Crystal & Symmetry & Functional & Result \\
\hline
NaIn$_{2}$AlF$_{6}$ & Fm-3m & DFT (PBE) & unit-cell volume 605.6 Å³; number of formula units Z 4 \\
Na$_{4}$ClF$_{3}$ & Pm-3m & DFT (PBE) & volume of the unit cell (8 atoms) 128.7 Å³; volume per atom 16.08 Å³ \\
indium antimonide (InSb) & - & GAM & cell volume V (Z = 4) 308.3 Å³; volume per atom 38.54 Å³ \\
V$_{5}$CoSi$_{2}$ & P-4m2 & MS0 & unit cell volume (8 atoms) 98.43 Å³ \\
ordered Si$_{0.375}$Ge$_{0.625}$ & P-43m & Tersoff (force field) & unit-cell volume 172.8 Å³; number of atoms in the cell 8; volume per atom 21.60 Å³ \\
SnAsGe$_{2}$ & Pmm2 & DFT (PBEsol) & cell volume V (Z = 1) 83.31 Å³ \\
La$_{4}$NbAs$_{2}$Te & P2/m & r2SCAN+SOC & cell volume (Z = 1) 247.1 Å³ \\
Ta2Ru & P42/mnm & DFT (PBEsol) & unit-cell volume 487.2 Å³; number of atoms in the cell 30 \\